{"compound": "Pd3Si", "space_group": "C2/m", "method": "GGA-PBEsol", "mean distance between the Pd site and its first-shell neighbors [Å]": 2.659}